DFT results

* CaB5O8(OH)·H2O in P21/c, Li on Ca's site: DD-RSH-CAM (remark: further charges may be stable) transition level above valence band (0/-1) 2.94 eV, transition level below conduction band (0/-1) 7.20 eV
* LaPd4CuGa2 in R-3m: DFT-r2SCAN mean Bader basin volume (La) 22.6 Å³, mean Bader basin volume (Pd) 19.3 Å³, mean Bader basin volume (Cu) 10.9 Å³, mean Bader basin volume (Ga) 13.8 Å³
* Li₄P₂O₇ in P-1: DFT-r2SCAN hole mass (at 4° from c) 3.1 m_e, hole mass (at 13° from [1−10]) 20 m_e
* orthorhombic CaH₂ (001)/hexagonal BaAgP (10-12) stack: r2SCAN+rVV10 work of separation 0.847 J/m², shortest distance across 1.84 Å, interface dipole -0.513 eV
* Sr₂V₃O₈(OH) in P2₁/m: r2SCAN+U energy above hull 0.0 meV/atom, density 4.15 g/cm³
* C₁₈H₂₈N₂Si₂ in P-1: DFT-HSE06 calculated band gap 3.85 eV
* SrRu₂O₈ in C2/c: DFT-r2SCAN plasma frequency 0.81 eV, rms Fermi velocity 0.84 ×10⁵ m/s, resistivity times mean free path 70.7 ×10⁻¹⁶ Ω m², lowest plasma frequency 0.64 eV, highest plasma frequency 0.93 eV, resistivity times mean free path along best axis 54.5 ×10⁻¹⁶ Ω m²
* SrMnSb₂ in P4/nmm, (101) surface, 8.1 Å thin film: DFT-PBEsol (remark: not the ground state) surface energy 0.50 J/m2
* interface of ZnSe with Hg₀.₅Zn₀.₄₃₇₅Mg₀.₀₆₂₅S, (110) orientation, at the in-plane lattice constant of ZnSe: HSE06 + SOC electron barrier from the first layer into the second -0.960 eV, hole barrier from the first layer into the second 0.270 eV, calculated first layer's gap 2.323 eV, calculated second layer's gap 1.634 eV
* Fdd2 Y3Ge5(011) on Pmc21 InGaN2(100) [wurtzite (11-20)]: r2SCAN+rVV10 with HSE06 band edges (remark: this method failed a lab check: a barrier's change between two metals on one substrate) electron barrier -0.07 eV, hole barrier 1.67 eV
* Mg₅ZnO₆ in C2/m, Co_Mg center, site 2a: 0 0 0: DFT-HSE06 (remark: further charges may be stable) transition level above valence band (+2/+1) 0.18 eV, transition level below conduction band (+2/+1) 5.32 eV, transition level above valence band (+1/0) 1.52 eV, transition level below conduction band (+1/0) 3.98 eV, transition level above valence band (0/-1) 4.69 eV, transition level below conduction band (0/-1) 0.82 eV
* C12H4N2S2 in P-1: r2SCAN+rVV10 elastic constant (C45) -1.7 GPa, elastic constant (C46) 0.1 GPa, elastic constant (C56) 1.0 GPa
* Rb₂Hg₂PuTe₄ in C2/m: r2SCAN+rVV10 site moments (Pu) 5.24 μB
* V₃O₇ in Pmmn: r2SCAN+U+rVV10 shifted to the HSE06 gap refractive index at 589 nm (along a) 2.71, refractive index at 589 nm (along b) 2.23, refractive index at 589 nm (along c) 2.43
* MgCd₄S₂Te₃ in R3m, (11-20) surface, 4.4 Å thin film: DFT-PBEsol surface electron affinity 3.51 eV
* Pt₅Ag₃ in Amm2: DFT-PBEsol density of states within about 0.2 eV of the Fermi level 0.797 states/eV per atom
* Ca₂FeTeO₆ in P-1: r2SCAN+U hole mass (at 21° from the normal to the ac plane) 21 m_e, hole mass (at 27° from the normal to the bc plane) 28 m_e, hole mass (at 22° from [101]) 40 m_e
* Ti₄MoBi in C2/m: DFT-r2SCAN elastic constant (C11) 188 GPa, elastic constant (C12) 103 GPa, elastic constant (C13) 90.4 GPa, elastic constant (C22) 210 GPa, elastic constant (C23) 89.7 GPa, elastic constant (C33) 204 GPa
* Sc₂RuNi in Fm-3m: DFT-PBEsol lowest optical phonon at the zone centre (negative if imaginary) 161.9 cm⁻¹, electron-phonon coupling constant λ 0.078, electrons' mean free path at 300 K 28.69 nm
* CsKTcI₆ in P312: r2SCAN+rVV10 shifted to the HSE06 gap refractive index at 589 nm (across c) 2.32, refractive index at 589 nm (along c) 2.51
* V₁₂InAl₃ in Pmmm: DFT-r2SCAN net moment 0.00 μB/atom
* FeIr₇ in Fm-3m: DFT-r2SCAN sizes of spin moments (with spin-orbit coupling, Fe) 3.34 μB
* Ca2RhIrSn4 in Amm2: DFT-r2SCAN plasma frequency 3.98 eV, rms Fermi velocity 6.29 ×10⁵ m/s, resistivity times mean free path 20.8 ×10⁻¹⁶ Ω m², lowest plasma frequency 3.46 eV, highest plasma frequency 4.68 eV, resistivity times mean free path along best axis 15.3 ×10⁻¹⁶ Ω m²
* Mg₂Cu₂Al₃ in C2/m: DFT-r2SCAN volume 16.2 Å³/atom